Simulation summary

crystal & symmetry & functional & formation energy [eV/atom] \\
\hline
HfNbCN & P3m1 & DFT (PBE) & -1.1 \\